DFT results

DFT-HSE06 run on monoclinic La2SiO5 in C2/c, O monovacancy, at (0.02, 0.09, 0.89), Wyckoff 8f (remark: further charges may be stable) finished: transition level above valence band (-1/-2) = 6.17 eV, transition level below conduction band (-1/-2) = 0.11 eV
r²SCAN+D3(BJ) run on monoclinic C3HClTe3 in P21/c, 4 GPa finished: volume = 19.3 Å³ per atom
DFT-PBEsol run on VBiO5 in C2/c, -0.75% biaxial strain in the (001) plane (remark: doubtful) finished: static dielectric constant = 14.1
DFT-r2SCAN run on TaNiIr in P63/mmc finished: states at Fermi level with spin-orbit coupling = 0.21 per eV per atom, cohesive energy with spin-orbit coupling = 6.68 eV/atom
DFT-HSE06 run on Sc0.25In0.75NbO4 in P2/c, random alloy finished: gaps to the conduction edge at other points (near k = (0.44, 0, 0.47)) = 5.28 eV, gaps to the conduction edge at other points (near k = (0.49, 0.5, 0.25)) = 5.39 eV
DFT-r2SCAN run on orthorhombic Hf3Cu2Ge3 in Cmcm finished: electrons per atom (filled shells, Ge 4p) = 3.2, band centre from the Fermi level (filled shells, Ge 4p) = -3.80 eV
DFT-r2SCAN run on hexagonal Sr3Ir2O8 in P-6 finished: net magnetic moment = 0.00 μB per atom
DFT-r2SCAN run on tetragonal Sc2Ir4PtBeB2 in P4/mbm finished: density = 14.03 g/cm³, cohesive energy = 6.70 eV/atom, states at Fermi level = 0.184 per eV per atom
r²SCAN+U run on orthorhombic ZnNiSnO4 in Imma finished: sizes of spin moments (with spin-orbit coupling, Ni) = 1.69 μB
DFT-HSE06 run on Zr3WN6 in Cmc21 finished: theoretical band gap = 2.65 eV
DFT-r2SCAN run on orthorhombic Cu3Te2Se in Imm2 finished: field gradient Vzz (Te) = 8.34 ×10²¹ V/m², field gradient's asymmetry (Te) = 0.85, field gradient Vzz (Se) = -2.01 ×10²¹ V/m², field gradient's asymmetry (Se) = 0.11
DFT-r2SCAN run on trigonal Rh2Pt in P-3m1 finished: mean interband ε2 from 800 to 2500 nm = 74
r²SCAN and r²SCAN+rVV10 run on BaAg2GeSe4 in I222 finished: electronic permittivity = 7.12, ionic permittivity = 5.04, refractive index = 2.67, birefringence = 0.258, reflectance below the gap = 0.207, electronic polarisability = 33.8 Å³ per formula unit
DFT-r2SCAN run on trigonal Zn4MnS5 in P3m1 finished: largest spin moment within a sphere = 4.10 μB
PET-OMat-S (machine-learned potential) run on monoclinic Cr3Al4In4 in Cm (remark: not the ground state; doubtful: it relaxed to a cell whose proportions differ from the given one's by over 8%) finished: volume = 17.2 Å³ per atom
DFT-HSE06 run on orthorhombic HgSnS in Pmn21 finished: theoretical least direct gap = 1.82 eV, density = 6.68 g/cm³
DFT-PBEsol run on SrAg2SiS3Se in P1 finished: hole mass (harmonic mean over directions) = 0.354 m_e, shear modulus (Hill average) = 17.74 GPa, Young's modulus (Hill average) = 47.64 GPa, Poisson's ratio (Hill average) = 0.343, longitudinal speed of sound in a polycrystal = 3.929 km/s
PET-OMat-S (machine-learned potential) run on cubic KAg3ZrSe4 in P-43m, uniaxial [110] strain of +1.6%, laterally clamped finished: lowest optical phonon at the zone centre (negative if imaginary) = 38.65 cm⁻¹
DFT-r2SCAN run on NaScCr2O8·2H2O in C2/c finished: electron density of states mass = 8.5 m_e, effective density of conduction states at 300 K = 6.3e+20 per cm³, distance to the next conduction band = 0.00 eV, hole mass = 6.5 m_e, hole density of states mass = 9.9 m_e, effective density of valence states at 300 K = 7.8e+20 per cm³
DFT-r2SCAN run on orthorhombic Cu2O in Cmcm finished: strongest infrared line = 671 cm-1, strongest infrared line's intensity = 205 km/mol, total infrared intensity = 542 km/mol, highest polar longitudinal frequency = 697 cm-1
DFT-r2SCAN run on monoclinic Sc6GeAs2Te3 in C2/m finished: resistivity times mean free path along worst axis = 36.8 ×10⁻¹⁶ Ω m²
DFT-r2SCAN run on Th2Hg3Sn3 in Pmmm finished: states at Fermi level with spin-orbit coupling = 0.55 per eV per atom
DFT-HSE06 run on tetragonal Cs2HfBrCl5 in I4mm finished: theoretical band gap = 4.98 eV
r²SCAN+U run on trigonal Ba2Fe11Ge2O22 in P-3m1 finished: mean Bader charge (Ba) = 1.64 e, mean Bader charge (Fe) = 1.87 e, mean Bader charge (Ge) = 2.39 e, mean Bader charge (O) = -1.30 e